{"formula": "CaMn2O4", "sg": "P21/m", "xc": "r2SCAN+U+rVV10", "saturation magnetization [T]": 0.00, "energy gain of the FM state over the most stable alternative spin configuration [meV per magnetic atom]": -50.8}
{"formula": "CsF6Ni2", "sg": "Fd-3m", "xc": "r2SCAN+U", "saturation magnetization [T]": 0.27, "absolute value of the spin polarization at EF [%]": 100}
{"formula": "Ac2MnO6Pd", "sg": "C2/m", "xc": "r2SCAN+U", "remark": "the magnetic order is undecided", "saturation magnetization [T]": 0.00}
{"formula": "Fe3Ir2", "sg": "I4/mmm", "xc": "r2SCAN meta-GGA", "remark": "the magnetic order is undecided", "saturation magnetization [T]": 2.00, "absolute value of the spin polarization at EF [%]": 57, "energy gain of the FM state over the most stable alternative spin configuration [meV per magnetic atom]": 0.1}
{"formula": "F3V", "sg": "C2/c", "xc": "r2SCAN meta-GGA", "saturation magnetization [T]": 0.00, "energy gain of the FM state over the most stable alternative spin configuration [meV per magnetic atom]": -3.3}
{"formula": "Cl6CrRu", "sg": "R3", "xc": "r2SCAN+U", "saturation magnetization [T]": 0.00, "energy gain of the FM state over the most stable alternative spin configuration [meV per magnetic atom]": -8}
{"formula": "AgCuF6Tl2", "sg": "Fm-3m", "xc": "r2SCAN+rVV10", "saturation magnetization [T]": 0.00}
{"formula": "Cr2O4Si", "sg": "Fddd", "xc": "r2SCAN+U", "saturation magnetization [T]": 0.00, "energy gain of the FM state over the most stable alternative spin configuration [meV per magnetic atom]": -144.3}
{"formula": "KNiRuO4", "sg": "Pm", "xc": "r2SCAN+U", "saturation magnetization [T]": 0.12, "energy gain of the FM state over the most stable alternative spin configuration [meV per magnetic atom]": -115}
{"formula": "Cr8Li5Mo3O19", "sg": "P1", "xc": "r2SCAN+U", "remark": "the magnetic order is undecided", "saturation magnetization [T]": 0.30, "energy gain of the FM state over the most stable alternative spin configuration [meV per magnetic atom]": -121}